Computed values

CaGaO(BO₃) (Ccc2)
functional: r²SCAN
highest phonon frequency: 1376 cm-1
highest longitudinal phonon frequency at gamma: 1370 cm-1
mean phonon frequency: 475 cm-1
Debye temperature of the mean phonon frequency: 912 K
widest phonon gap: 254 cm-1
zero point energy: 88.4 meV/atom

stannite Cu₂ZnSiTe₄, Mo(Si) defect, 1/5 substitution
functional: r²SCAN+rVV10
net spin moment of the cell: 2 μB
largest spin moment on one atom: 1.610 μB

TbRhZn (Pnma)
functional: r²SCAN
elastic constant (C44): 50.8 GPa
elastic constant (C55): 32.0 GPa
elastic constant (C66): 31.4 GPa

SrIBr₂ (C2/m)
functional: r²SCAN+rVV10
energy above hull: 71 meV/atom
cohesive energy: 3.34 eV/atom
density: 3.75 g/cm³
formation energy with spin-orbit coupling: -1.743 eV/atom